Simulation summary

Compound  Space group  Case  Functional  Result
Hf<sub>2</sub>CrAl<sub>3</sub>  R-3m  -  DFT-r2SCAN  energy above hull (E<sub>hull</sub>) 0.0 meV/atom; cohesive energy (E<sub>coh</sub>) 4.91 eV atom⁻¹; density of states at the Fermi level 0.58 per eV per atom; band-structure Sommerfeld coefficient γ<sub>band</sub> 8.22 mJ/(mol K²); density 7.93 g/cm3; spin-orbit-corrected formation energy per atom -0.418 eV atom⁻¹
Sc<sub>2</sub>Cr<sub>2</sub>C<sub>3</sub>  C2/m  -  DFT-r2SCAN  energy above hull (E<sub>hull</sub>) 29 meV/atom; cohesive energy (E<sub>coh</sub>) 5.82 eV atom⁻¹; density of states at the Fermi level 0.38 per eV per atom; band-structure Sommerfeld coefficient γ<sub>band</sub> 6.23 mJ/(mol K²); density 4.65 g/cm3
Mg2Pd5As  Pbam  -  DFT-r2SCAN  energy above hull (E<sub>hull</sub>) 0.0 meV/atom; cohesive energy (E<sub>coh</sub>) 3.96 eV atom⁻¹; density of states at the Fermi level 0.38 per eV per atom; band-structure Sommerfeld coefficient γ<sub>band</sub> 7.20 mJ/(mol K²); density 8.99 g/cm3
Pd<sub>5</sub>Sn<sub>7</sub>  I4mm  -  DFT-r2SCAN  energy above hull (E<sub>hull</sub>) 47 meV/atom; cohesive energy (E<sub>coh</sub>) 3.98 eV atom⁻¹; density of states at the Fermi level 0.32 per eV per atom; band-structure Sommerfeld coefficient γ<sub>band</sub> 9.1 mJ/(mol K²); density 8.95 g/cm3; spin-orbit-corrected formation energy per atom -0.367 eV atom⁻¹
Ag<sub>2</sub>NiGeSe<sub>4</sub>  Pmn2<sub>1</sub>  -  PBEsol+DMFT  Sommerfeld coefficient 22.328 mJ/(mol K²)
MgTi<sub>3</sub>N<sub>4</sub>  Cmmm  -  first-order quasi-harmonic phonons in HSE06 (with r2SCAN's k-mesh correction)  HSE06 direction-averaged linear CTE at 300 K 7.7 10⁻⁶/K; mean linear thermal expansion coefficient from 300 to 1000 K calculated with HSE06 9.5 10⁻⁶/K; mode-averaged Gruneisen parameter ⟨γ⟩ from HSE06 at T = 300 K 1.92; HSE06-calculated thermal pressure slope α<sub>V</sub>·K<sub>T</sub> at 300 K 6.08 MPa/K; HSE06 bulk modulus (Reuss average) at 300 K 260.4 GPa; specific heat at constant pressure at 300 K calculated with HSE06 146.4 J/(mol K)
Y<sub>4</sub>Pt<sub>3</sub>Ga  Pmm2  -  DFT-r2SCAN  energy above hull (E<sub>hull</sub>) 17 meV/atom; cohesive energy (E<sub>coh</sub>) 5.73 eV atom⁻¹; density of states at the Fermi level 0.66 per eV per atom; band-structure Sommerfeld coefficient γ<sub>band</sub> 12.40 mJ/(mol K²); density 9.33 g/cm3; spin-orbit-corrected formation energy per atom -1.167 eV atom⁻¹
L12 ZrRh<sub>3</sub>  -  -  PET-OMAD-S (machine-learned potential)  lowest optical-branch frequency at the BZ center (negative for an imaginary mode) 155.4 cm-1; mean linear expansion coefficient α at 300 K 10.08 10⁻⁶/K; Grüneisen parameter at 300 K 2.425; isobaric heat capacity at 300 K 96.72 J/(mol K); S at 298.15 K 130.36 J/(mol K)
Ni<sub>5</sub>GaSe<sub>2</sub>  I4/mmm  (001) plane strained biaxially by -3%  PBEsol+DMFT  Sommerfeld coefficient 11.016 mJ/(mol K²)
SrCaRh<sub>4</sub>Sn<sub>4</sub>  Cmmm  uniaxial strain ε = +1.5% along [001]  PBEsol+DMFT  Sommerfeld coefficient 10.54 mJ/(mol K²)
TaRhIr<sub>2</sub>  P4/mmm  -  DFT-r2SCAN  energy above hull (E<sub>hull</sub>) 0.0 meV/atom; cohesive energy (E<sub>coh</sub>) 7.64 eV atom⁻¹; density of states at the Fermi level 0.34 per eV per atom; band-structure Sommerfeld coefficient γ<sub>band</sub> 3.20 mJ/(mol K²); density 18.9 g/cm3; spin-orbit-corrected formation energy per atom -0.726 eV atom⁻¹
FeIr<sub>2</sub>  Cmcm  -  DFT-r2SCAN  energy above hull (E<sub>hull</sub>) 96 meV/atom; cohesive energy (E<sub>coh</sub>) 6.35 eV atom⁻¹; density of states at the Fermi level 0.86 per eV per atom; band-structure Sommerfeld coefficient γ<sub>band</sub> 6.06 mJ/(mol K²); density 17.95 g/cm3; spin-orbit-corrected formation energy per atom -0.055 eV atom⁻¹
NiAuZn  Cm  -  DFT-r2SCAN  energy above hull (E<sub>hull</sub>) 50 meV/atom; cohesive energy (E<sub>coh</sub>) 3.31 eV atom⁻¹; density of states at the Fermi level 0.30 per eV per atom; band-structure Sommerfeld coefficient γ<sub>band</sub> 2.13 mJ/(mol K²); density 12.9 g/cm3; spin-orbit-corrected formation energy per atom -0.143 eV atom⁻¹
MgAu8Ge2  C2/m  -  DFT-r2SCAN  energy above hull (E<sub>hull</sub>) 93 meV/atom; cohesive energy (E<sub>coh</sub>) 3.41 eV atom⁻¹; density of states at the Fermi level 0.33 per eV per atom; band-structure Sommerfeld coefficient γ<sub>band</sub> 8.6 mJ/(mol K²); density 14.36 g/cm3; spin-orbit-corrected formation energy per atom -0.064 eV atom⁻¹
SrMnN<sub>2</sub>  P2<sub>1</sub>/c  -  DFT-r2SCAN  vibrational contribution to the entropy at 50 K 8.8 J/(mol K); vibrational contribution to the entropy at 100 K 28.0 J/(mol K); vibrational contribution to the entropy at 200 K 64.4 J/(mol K); vibrational contribution to the entropy at 298 K 93.2 J/(mol K); vibrational contribution to the entropy at 600 K 154.4 J/(mol K); vibrational contribution to the entropy at 1000 K 203.6 J/(mol K)
LaNi<sub>2</sub>SbAs  P4/nmm  -  DFT-r2SCAN  energy above hull (E<sub>hull</sub>) 0.0 meV/atom; cohesive energy (E<sub>coh</sub>) 4.58 eV atom⁻¹; density of states at the Fermi level 0.36 per eV per atom; band-structure Sommerfeld coefficient γ<sub>band</sub> 4.30 mJ/(mol K²); density 8.04 g/cm3; spin-orbit-corrected formation energy per atom -0.851 eV atom⁻¹